| compound | space group | functional | result |
|---|---|---|---|
| Cd5SSe5Zn | R3, rhombohedral | PET-OMAD-S (machine-learned potential) | unit cell volume (hexagonal axes, Z = 3) 954.9 Å³ |
| O4SiZr | P21, monoclinic | PBE | unit cell volume (Z = 2) 211.0 Å³; volume per atom 17.59 Å³ |
| CsF5Tl4 | R-3m, rhombohedral | r²SCAN | unit cell volume (hexagonal axes, Z = 3) 677.4 Å³; volume per atom 22.58 Å³ |
| cubic AlP | - | SevenNet-0 (machine-learned potential) | unit cell volume (Z = 4) 166.7 Å³; volume per atom 20.84 Å³ |
| NiY2Zn | P4/mmm, tetragonal | rMS-RPBEl | unit cell volume (Z = 1) 84.64 Å³ |
| KLiS | P63/mmc, hexagonal | r²SCAN | unit cell volume 136.3 Å³; number of atoms in the cell 6 |
| Br2LuS2Sc | Pmm2, orthorhombic | MACE-MPA-0+D3(BJ) (machine-learned potential) | unit cell volume (6 atoms) 159.1 Å³; volume per atom 26.52 Å³ |
| Au2CuPd5 | I4/mmm, tetragonal | PBEsol | unit cell volume 236.8 Å³; number of formula units Z 2 |
| AsPSnZn | R3m, rhombohedral | PBE | unit cell volume (hexagonal axes) 296.7 Å³; number of formula units Z 3 |
| HfO2 | Pbcn | r2SCAN+rVV10 | unit cell volume (Z = 4) 144.2 Å³; volume per atom 12.01 Å³ |
| CoSn-type PtTl | - | r2SCAN+rVV10 | unit cell volume (Z = 3) 129.1 Å³; volume per atom 21.51 Å³ |
| BaF2HLaO | P4/nmm, tetragonal | r2SCAN+rVV10 | unit cell volume (12 atoms) 211.7 Å³; volume per atom 17.64 Å³ |